First-principles data

tetragonal Ag<sub>2</sub>LaSi<sub>2</sub> (space group P4/mmm) was studied in SCAN+rVV10, where its volume of the conventional unit cell (Z = 1) equals 96.78 Å³.
cubic Gd<sub>3</sub>Sc<sub>2</sub>Ga<sub>3</sub>O<sub>12</sub> (space group Ia-3d) was studied in r2SCAN, where its volume of the conventional unit cell equals 1989 Å³, its number of formula units Z equals 8 and its volume per atom equals 12.43 Å³.
Within PBE, wurtzite InSb is found to have a volume of the conventional unit cell (Z = 2) of 146.1 Å³ and a volume per atom of 36.52 Å³.
Within r2SCAN, tetragonal Ta<sub>2</sub>ReAu<sub>3</sub> (space group P4/nmm) is found to have a volume of the conventional unit cell of 202.8 Å³ and a number of atoms in the cell of 12.
orthorhombic BaCuGa<sub>2</sub> (space group Cmcm) was studied in MACE-MPA-0 (machine-learned potential), where its volume of the conventional unit cell (16 atoms) equals 374.7 Å³.
FeGdO3 (space group No. 62) was studied in PBEsol, where its volume of the conventional unit cell equals 224.0 Å³ and its number of atoms in the cell equals 20.
ZrNi3Ge2 (space group P63/mmc) was studied in PBEsol, where its volume of the conventional unit cell (12 atoms) equals 162.9 Å³ and its volume per atom equals 13.57 Å³.
tetragonal NaAlGe (space group P4/nmm) was studied in AM05, where its volume of the conventional unit cell equals 126.8 Å³ and its number of atoms in the cell equals 6.